First-principles data

At the r2SCAN level, PuThH$_{5}$ (P4/mmm, tetragonal) shows a distance to the convex hull of 16 meV per atom, a cohesive energy of the solid of 3.56 eV per atom, a Fermi-level density of states of 0.38 per eV per atom, a bare Sommerfeld coefficient of 6.37 mJ/(mol K²), a ρ of 10.02 g/cm³ and an energy of formation including the spin-orbit interaction of -0.562 eV per atom.
According to r2SCAN, AuCu$_{2}$Ca$_{8}$ (Cm, monoclinic) has a distance to the convex hull of 96 meV per atom, a cohesive energy of the solid of 2.67 eV per atom, a Fermi-level density of states of 0.83 per eV per atom, a bare Sommerfeld coefficient of 21.6 mJ/(mol K²), a ρ of 3.01 g/cm³ and an energy of formation including the spin-orbit interaction of -0.137 eV per atom.
According to r2SCAN, AuPb$_{3}$ in which zinc replaces 3 of 8 gold atoms (remark: it fails the test of stability) has a volume change vs. the unreacted elements of -0.0574 %, a formation enthalpy of -0.00481 eV/atom and a decomposition energy (compound minus competing phases) of 0.052 eV/atom.
At the r2SCAN level, Ti$_{3}$PdTe$_{6}$ (R$\bar{3}$, rhombohedral) shows a distance to the convex hull of 27 meV per atom, a cohesive energy of the solid of 3.93 eV per atom, a Fermi-level density of states of 0.48 per eV per atom, a bare Sommerfeld coefficient of 11.3 mJ/(mol K²), a ρ of 6.63 g/cm³ and an energy of formation including the spin-orbit interaction of -0.747 eV per atom.
According to r2SCAN, Zn$_{2}$Rh$_{3}$Ge (Cmmm, orthorhombic) has a distance to the convex hull of 18 meV per atom, a cohesive energy of the solid of 4.41 eV per atom, a Fermi-level density of states of 0.23 per eV per atom, a bare Sommerfeld coefficient of 3.30 mJ/(mol K²) and a ρ of 10.59 g/cm³.
According to r2SCAN, α-copper nitrate (Cu(NO3)2) has a S$_{vib}$(50 K) of 21.6 J/(mol K), a S$_{vib}$(100 K) of 60.3 J/(mol K), a S$_{vib}$(200 K) of 126.0 J/(mol K), a S$_{vib}$(298 K) of 175.5 J/(mol K), a S$_{vib}$(600 K) of 288.9 J/(mol K) and a S$_{vib}$(1000 K) of 388.8 J/(mol K).
According to r2SCAN, MgCoIn2 (Cmcm) has a distance to the convex hull of 85 meV per atom, a cohesive energy of the solid of 2.80 eV per atom, a Fermi-level density of states of 0.29 per eV per atom, a bare Sommerfeld coefficient of 2.76 mJ/(mol K²) and a ρ of 6.80 g/cm³.
According to r2SCAN, ZrCoIr (Imma) has a distance to the convex hull of 60 meV per atom, a cohesive energy of the solid of 6.44 eV per atom, a Fermi-level density of states of 0.58 per eV per atom, a bare Sommerfeld coefficient of 4.14 mJ/(mol K²), a ρ of 12.23 g/cm³ and an energy of formation including the spin-orbit interaction of -0.597 eV per atom.